Calculated properties

Calculations on Fe2TeS6 in P42/mnm with DFT-r2SCAN yield a volume of the conventional unit cell of 352.8 Å³, a number of formula units Z of 2 and a volume per atom of 19.60 Å³.

Calculations on Li4MgN2 in No. 166 with DFT-r2SCAN yield a volume of the conventional unit cell (hexagonal axes) of 225.9 Å³, a number of atoms in the cell of 21 and a volume per atom of 10.76 Å³.